DFT results

At the r²SCAN+U level, CuHgMn2O6 (C2/m) shows a conventional cell volume (20 atoms) of 286.0 Å³ and a volume per atom of 14.30 Å³.
At the PBEsol level, HfMnAuRh (F-43m, No. 216) shows a volume of the conventional unit cell of 261.5 Å³ and a number of formula units Z of 4.
At the r²SCAN level, MnReGa2Si2 (Imma) shows a volume of the conventional unit cell (24 atoms) of 311.2 Å³.
At the PET-OMat-S (machine-learned potential) level, Rb₂PdHg₂Cl₈ (C2/m, No. 12) shows a volume of the conventional unit cell (Z = 2) of 821.1 Å³.
At the LDA level, marcasite-type RuSb₂ shows a volume of the unit cell of 122.8 Å³ and a number of atoms in the cell of 6.
According to r²SCAN, Fe₂Ni₇ (P-31m, No. 162) has a unit-cell volume of 97.38 Å³, a number of atoms in the cell of 9 and a volume per atom of 10.82 Å³.
According to r²SCAN, MoNiP₂ (P6₃/mmc, No. 194) has a cell volume V (8 atoms) of 107.0 Å³.
At the PBEsol level, Sc2GeTe (R3m) shows a unit cell volume (hexagonal axes, Z = 3) of 272.4 Å³ and a volume per atom of 22.70 Å³.
At the r²SCAN+rVV10 level, SiTe (P-3m1, No. 164) shows a cell volume V of 309.2 Å³, a number of formula units Z of 6 and a volume per atom of 25.77 Å³.
At the PET-OMat-S (machine-learned potential) level, Sc₂GaAlO₆ (Cm, No. 8) shows a volume of the conventional unit cell of 227.8 Å³, a number of formula units Z of 2 and a volume per atom of 11.39 Å³.
At the LDA level, NaTlS₂ (R-3m, No. 166) shows a volume of the conventional unit cell (hexagonal axes, 12 atoms) of 253.2 Å³.
According to r²SCAN, Rb2CuBr7 (I4/mmm) has a unit cell volume of 685.1 Å³ and a number of atoms in the cell of 20.
According to r²SCAN+U, Co₂FeF₈ (Fmm2, No. 42) has a unit-cell volume of 480.5 Å³ and a number of formula units Z of 4.
According to HSE06, AlB7Sb8 (Imm2) has a conventional cell volume (Z = 2) of 650.2 Å³ and a volume per atom of 20.32 Å³.
At the rigid-ion Morse (force field) level, SnGe₃O₈ (P3m1, No. 156) shows a conventional cell volume of 271.8 Å³ and a number of formula units Z of 1.
According to r²SCAN, Fe₃Pd (Fm-3m, No. 225) has a volume of the unit cell (Z = 4) of 206.2 Å³.